Ir3 Mn1 Sc2 (space group P63/mmc, hexagonal) | r²SCAN | mean atoms-in-molecules (AIM) charge on Sc: 1.63 e | mean atoms-in-molecules (AIM) charge on Mn: 0.60 e | mean atoms-in-molecules (AIM) charge on Ir: -1.28 e
Cd(CH4N2S)2(SCN)2·2H2O (space group P-1, triclinic) | r2SCAN+rVV10 | mean atoms-in-molecules (AIM) charge on Cd: 1.15 e | mean atoms-in-molecules (AIM) charge on C: 0.81 e | mean atoms-in-molecules (AIM) charge on O: -1.23 e | mean atoms-in-molecules (AIM) charge on N: -1.35 e | mean atoms-in-molecules (AIM) charge on H: 0.52 e | mean atoms-in-molecules (AIM) charge on S: -0.03 e
Ti4P3 (space group I-43d) | r²SCAN | mean atoms-in-molecules (AIM) charge on Ti: 1.31 e | mean atoms-in-molecules (AIM) charge on P: -1.75 e
In5 Ti2 Zr5 (space group C2/m, monoclinic) | r²SCAN | mean atoms-in-molecules (AIM) charge on Zr: 0.74 e | mean atoms-in-molecules (AIM) charge on Ti: 0.59 e | mean atoms-in-molecules (AIM) charge on In: -0.97 e
Co6 Ga5 Ta1 (space group Cmmm, orthorhombic) | r²SCAN | mean atoms-in-molecules (AIM) charge on Ta: 1.15 e | mean atoms-in-molecules (AIM) charge on Co: -0.40 e | mean atoms-in-molecules (AIM) charge on Ga: 0.25 e
Y3Ag4Zn4 (space group Immm) | r²SCAN | mean atoms-in-molecules (AIM) charge on Y: 1.68 e | mean atoms-in-molecules (AIM) charge on Ag: -0.79 e | mean atoms-in-molecules (AIM) charge on Zn: -0.47 e
Cd1 Cu2 Ge1 S2 Se2 (space group C2, monoclinic) | r²SCAN | mean atoms-in-molecules (AIM) charge on Cu: 0.48 e | mean atoms-in-molecules (AIM) charge on Cd: 0.87 e | mean atoms-in-molecules (AIM) charge on Ge: 1.16 e | mean atoms-in-molecules (AIM) charge on Se: -0.66 e | mean atoms-in-molecules (AIM) charge on S: -0.84 e
HfZr3Ru4 (space group Pmmm) | r²SCAN | mean atoms-in-molecules (AIM) charge on Hf: 1.56 e | mean atoms-in-molecules (AIM) charge on Zr: 1.56 e | mean atoms-in-molecules (AIM) charge on Ru: -1.56 e